Calculated properties

Formula	Space group	System	Theory	Remark	Result
Ir10Pd4P5	P4/mmm	nonmagnetic calculation	r2SCAN	-	energy of formation -0.3 eV per atom
SrTh2O4(O2)	P63/mmc	-	r2SCAN	-	density 7.93 g/cm³; cohesive energy 6.81 eV/atom
HfGeS4	P2/m	-	r2SCAN+rVV10	-	volume 23 Å³ per atom
cristobalite-type BAsO4	-	at p = 2.5 GPa	vdW-DF-cx	doubtful	hole mass (harmonic mean over directions) 3.284 m_e
SrHgO2	R-3m	-	GLLB-SC	-	calculated band gap 4.5 eV
GeC	R-3m	uniaxial [1-100] strain of +1%	r2SCAN+D3(BJ)	-	hole mass (harmonic mean over directions) 0.295 m_e
TiNbCo6	P-6m2	-	PBEsol	-	lowest optical phonon at the zone centre (negative if imaginary) 140.7 cm⁻¹; resistivity from phonons at 300 K (in the basal plane) 17.93 μΩ cm; resistivity from phonons at 300 K (along c) 16.89 μΩ cm; electron-phonon coupling constant λ 0.270; electrons' mean free path at 300 K 5.550 nm
Sm3Y3MoTe2	P-62m	-	the free ion's multiplets	-	free f ion's effective moment at 300 K 1.6 μB
La(CN)3	P63/m	-	r2SCAN	-	calculated band gap 4.8 eV
Mn3O5	P2/m	double counting: following, kelvin: 600	PBEsol+DMFT at 600 K, paramagnetic	-	gap of the paramagnet by DMFT 1.3 eV; paramagnet's largest lasting local moment along one axis by DMFT 3.9 μB; largest instantaneous local moment along one axis by DMFT 3.94 μB
Ca2GaSi3	R3m	-	PBEsol	-	resistivity at 300 K of a square wire 8 nm wide 72.4 μΩ cm
AlAsO3	Pnma	-	r2SCAN	without LO-TO splitting	top optical phonon 701 cm⁻¹